DFT results

Within r²SCAN+rVV10, cubic GaN(110) on a Si(110) substrate, coincidence cell 2 is found to have an ideal work of separation of 2.48 J m-2, a d_min (film–substrate) of 1.77 Å and an interface dipole (ID) of -0.763 eV. VB(101) with a Cd(0001) overlayer was studied in r²SCAN+rVV10, where its ideal work of separation equals 1.81 J m-2, its interfacial work of adhesion (bounded above by 2γ of the metal) equals 0.92 J m-2, its equilibrium contact angle equals 0 deg and its film–substrate separation equals 2.08 Å. Within r²SCAN+rVV10, YNi2(100) on a body-centered cubic W(110) substrate, coincidence cell 4 is found to have an ideal work of separation of 4.13 J m-2, a d_min (film–substrate) of 2.37 Å and a contact potential difference (CPD) of -0.968 eV. Within r²SCAN+rVV10, cubic GeTe(100) on a SnSe(010) (Cmcm) substrate is found to have an ideal work of separation of 0.49 J m-2, a d_min (film–substrate) of 3.22 Å and an interface dipole (ID) of 0.36 eV.